Simulation summary

Crystal  Symmetry  Functional  Bulk modulus [GPa]
SrPt2Ag3  P6/mmm  BEEF-vdW  80
Ag-Co compound Ag2Co3  I4/mmm  PET-OMat-S (machine-learned potential)  119
Mg-Sc compound Mg5Sc3  Cmmm  PBEsol  48
Hf2SnSSe5  Cm  rVV10  35